Computed values

[DFT-r2SCAN] NpO₁₀P₂Zn₂ in C2/m: unit-cell volume (30 atoms) = 380.4 Å³, volume per atom = 12.68 Å³
[DFT-r2SCAN] Ta8Mo in I4/mmm: unit-cell volume (18 atoms) = 319.1 Å³, volume per atom = 17.73 Å³
[DFT-PBEsol] PbS₄Sn₃ in Pm3̄m: unit-cell volume = 193.3 Å³, number of formula units Z = 1, volume per atom = 24.16 Å³
[DFT-PBEsol] AuBiBr₆Cs₂ in P4/mmm: unit-cell volume (Z = 1) = 357.9 Å³
[DFT-PBE] DyPPt in P6̄m2: unit-cell volume = 57.45 Å³, number of formula units Z = 1
[DFT-r2SCAN] Sn₂Sr in P3̄m1: unit-cell volume = 99.33 Å³, number of formula units Z = 1
[DFT-PBEsol] RuSi in R3̄m: unit-cell volume (hexagonal axes, Z = 3) = 77.45 Å³
[DFT (LDA)] Fe₂MnPb₃ in Cmmm: unit-cell volume (12 atoms) = 218.2 Å³
[DFT-PBEsol] GeSeSn₂Te₂ in P3m1: unit-cell volume = 166.9 Å³, number of atoms in the cell = 6
[DFT (LDA)] diamond-cubic Ge in Fd-3m: unit-cell volume = 181.0 Å³, number of atoms in the cell = 8, volume per atom = 22.63 Å³
[Stillinger-Weber (force field)] Hg₅SSe₄ in R3m: unit-cell volume (hexagonal axes) = 824.9 Å³, number of formula units Z = 3
[r2SCAN+U] Ca₂Fe₇O₁₁ in C2/m: unit-cell volume (40 atoms) = 426.8 Å³
[PET-OMat-S+D3(BJ) (machine-learned potential)] InGaAl2N4 in P3m1: unit-cell volume = 95.45 Å³, number of atoms in the cell = 8
[DFT-PBEsol] CaO₆PbZr₂ in P4/mmm: unit-cell volume = 139.6 Å³, number of formula units Z = 1
[r2SCAN+U] CoF₆HgZn in P3̄1c: unit-cell volume = 238.1 Å³, number of formula units Z = 2, volume per atom = 13.23 Å³
[r2SCAN+U] InGaV2O6 in P-3m1: unit-cell volume (40 atoms) = 454.0 Å³
[SevenNet-l3i5 (machine-learned potential)] Sc2Ga2SbN5 in I-4m2: unit-cell volume (20 atoms) = 281.3 Å³
[EAM (force field)] AgCo₄W₃ in P3m1: unit-cell volume = 115.9 Å³, number of atoms in the cell = 8
[DFT-r2SCAN] Ni₂Te₃ in P6₃/mmc: unit-cell volume = 218.5 Å³, number of atoms in the cell = 10
[DFT-r2SCAN] Hf₃N₆W in Cmc2₁: unit-cell volume (Z = 4) = 484.9 Å³, volume per atom = 12.12 Å³
[DFT-PBEsol] LaOSn in P4/nmm: unit-cell volume (6 atoms) = 135.9 Å³, volume per atom = 22.65 Å³
[r2SCAN+rVV10] O₂SbTl in P2₁/m: unit-cell volume (Z = 2) = 163.8 Å³
[DFT (LDA)] C₃Ge₂Mo₃Sn₂ in P3m1: unit-cell volume = 166.3 Å³, number of formula units Z = 1, volume per atom = 16.63 Å³
[AM05] HfO₄Sn in Pmma: unit-cell volume = 243.5 Å³, number of formula units Z = 2
[rev-vdW-DF2] KAs4O6Cl in P6/mmm: unit-cell volume (12 atoms) = 214.1 Å³
[vdW-DF2] HfSSe in P3m1: unit-cell volume (12 atoms) = 314.4 Å³, volume per atom = 26.20 Å³
[PET-OMAD-S (machine-learned potential)] B1 ClLi: unit-cell volume (Z = 4) = 129.9 Å³
[DFT-r2SCAN] TiFe6Ga6 in P6/mmm: unit-cell volume = 178.2 Å³, number of formula units Z = 1
[MEAM (force field)] Co₃Mn₃Ni₄ in P4mm: unit-cell volume (10 atoms) = 113.8 Å³
[DFT-PBEsol] Pr2MgSn4 in Pnma: unit-cell volume = 750.1 Å³, number of formula units Z = 4
[MACE-MPA-0 (machine-learned potential)] CsKNa₂SeTe in Pm: unit-cell volume = 423.4 Å³, number of atoms in the cell = 12
[r2SCAN+rVV10] LuRbTe₂ in R3̄m: unit-cell volume (hexagonal axes) = 428.6 Å³, number of formula units Z = 3